* delafossite ScCuO2 (R-3m, no. 166), +2% biaxial strain in the (10-10) plane: PBEsol effective mass of electrons 0.69 m0
* rhombohedral AlGeS3 (R-3, no. 148): r2SCAN+rVV10 effective mass of electrons 0.62 m0
* zinc-blende GaAs, +1.5% shear strain between [110] and [001]: PBEsol effective mass of electrons 0.02 m0 [observed: unstrained GaAs (zincblende, F-43m): electron mass 0.068 m_e]
* trigonal MgCd5S6 (P31m, no. 157), +3% uniaxial strain along [0001], other dimensions held: r2SCAN effective mass of electrons 0.18 m0
* CuAg3I4 (P-43m): PBEsol effective mass of electrons 0.15 m0
* tetragonal SnSi5 (I-4m2, no. 119): LAK effective mass of electrons 0.31 m0
* rock-salt PbSe (Fm-3m, no. 225): r2SCAN+rVV10 effective mass of electrons 0.17 m0 [observed: electron mass 0.07 m_e (300 K)]
* trigonal Pb3SnSe3I2 (P3m1, no. 156): r2SCAN+rVV10 effective mass of electrons 0.36 m0
* tetragonal MgGeN2 (I-42d, no. 122): PBEsol effective mass of electrons 0.23 m0
* trigonal Ga2BP3 (P3m1, no. 156): PBE+D3 effective mass of electrons 0.26 m0
* rhombohedral KLaS2 (R-3m, no. 166): PBEsol+D3(BJ) effective mass of electrons 0.67 m0
* rhombohedral LuI3 (R-3, no. 148): r2SCAN effective mass of electrons 1.10 m0